Simulation summary

CoCuIn3 (P3m1)
functional: GGA-PBEsol
unit cell volume (5 atoms): 88.90 Å³
volume per atom: 17.78 Å³

La2FeGa8 (P4/mmm)
functional: GGA-PBE
unit-cell volume (11 atoms): 224.3 Å³

monoclinic Al4La3Ge2 (C2/m)
functional: HSE
cell volume V: 432.6 Å³
number of atoms in the cell: 18
volume per atom: 24.04 Å³

MoAg (R-3m)
functional: rSCAN
conventional cell volume (hexagonal axes): 97.44 Å³
number of atoms in the cell: 6